Computed values

Within MS-PBEl, YCuO3 (R-3c) (+1.6% biaxial strain in the (0001) plane, other dimensions held) is found to have a density of states within about 0.2 eV of the Fermi level of 0.245 states/eV per atom. tetragonal ordered Hf0.5Zr0.5Zn (P4mm, #99) was studied in r2SCAN meta-GGA, where its density of states within about 0.2 eV of the Fermi level equals 0.679 states/eV per atom, its mean Fermi velocity equals 3.451 10⁵ m/s, its Drude plasma energy (mean over directions) equals 4.165 eV, its Drude plasma energy (in the basal plane) equals 4.588 eV, its Drude plasma energy (along c) equals 3.153 eV and its resistivity times mean free path, ρλ (mean over directions) equals 12.98 10⁻¹⁶ Ω m². hexagonal GeSc2HfO6 (P-6m2, #187) (at the lattice parameters of CdSc2HfO6) was studied in DFT-LDA, where its density of states within about 0.2 eV of the Fermi level equals 0.111 states/eV per atom. Measurements on unstrained PuSb (Fm-3m) find an ordered moment of 0.63 μB (for Pu). Within PBEsol+SOC, PuSb (Fm-3m) (+2.25% biaxial strain in the (001) plane, other dimensions held) is found to have a density of states within about 0.2 eV of the Fermi level of 3.542 states/eV per atom, a largest spin moment on one atom of 4.657 μB and a largest orbital moment on one atom, in size of 3.037 μB. the (110) tetragonal Ta-Mo compound Ta2Mo surface (I4/mmm, #139) (d_slab = 4.5 Å) was studied in r2SCAN meta-GGA (remark: doubtful), where its density of states within about 0.2 eV of the Fermi level equals 1.107 states/eV per atom. infinite-layer SrCuO2 ([110] axis strained uniaxially by +3.6%) was studied in HISS, where its density of states within about 0.2 eV of the Fermi level equals 0.139 states/eV per atom. Within DFT-LDA, 1T-vanadium(IV) sulfide (P-3m1, #164) (P = 4.5 GPa) is found to have a density of states within about 0.2 eV of the Fermi level of 0.645 states/eV per atom and a mean Fermi velocity of 3.647 10⁵ m/s. orthorhombic Cu-Al compound CuAl (Cmcm, #63) was studied in N12, where its density of states within about 0.2 eV of the Fermi level equals 0.258 states/eV per atom and its mean Fermi velocity equals 10.61 10⁵ m/s.